* intermetallic SmAuBi$_2$ [P4/nmm]: r2SCAN+rVV10 stiffness coefficient c$_{11}$ 103 GPa, stiffness coefficient c$_{12}$ 50.9 GPa, stiffness coefficient c$_{13}$ 63.5 GPa, stiffness coefficient c$_{33}$ 90.7 GPa, stiffness coefficient c$_{44}$ 25.7 GPa, stiffness coefficient c$_{66}$ 32.3 GPa
* H2HgNCl [Pmma], neutral N interstitial, 40-atom cell: rVV10 maximum atomic displacement in the host lattice 1.843 Å
* Cl6 Co1 Cs1 Sb1 [P312]: r2SCAN+U+rVV10 effective valence band density of states (300 K) 1.2e+21 cm^-3, splitting between the top valence band and the next same-spin band 0.86 eV, energy spacing ΔE between the α- and β-spin valence-band tops 0.08 eV
* sodium zinc phosphide NaZnP [P4/nmm], vacant P site (Va$_{\mathrm{P}}$), growth conditions most conducive to defect formation: r2SCAN with HSE06 band edges (remark: further charges may be stable) formation energy (charge +3, Fermi level at VBM) 0.97 eV, formation energy (charge +2, Fermi level at VBM) 0.76 eV, formation energy (charge +1, Fermi level at VBM) 0.72 eV, formation energy (charge 0, Fermi level at VBM) 1.95 eV, formation energy (charge -1, Fermi level at VBM) 3.30 eV
* indium gallium telluride InGaTe$_2$ [I-42d]: r2SCAN+rVV10 theoretical band-gap energy 1.16 eV
* I-42d ZnSiAs2(101) on I-42d CuAlSe2(101), fit 2: r2SCAN+rVV10 with dielectric-dependent hybrid r2SCAN band edges (remark: this method missed its lab check) VBO (ZnSiAs$_2$ relative to CuAlSe$_2$) 1.00 eV, CBO (ZnSiAs$_2$ relative to CuAlSe$_2$) 0.21 eV
* intermetallic TaNiPdPt [I-4m2]: r2SCAN spectral width of the hyperbolic regime 0.00 eV, interband ε$_2$ averaged over 800–2500 nm 19
* Pd3Se [Immm]: r2SCAN real part ε$_1$ of the complex permittivity for 633 nm light -0.06, imaginary dielectric function ε$_2$(633 nm) 20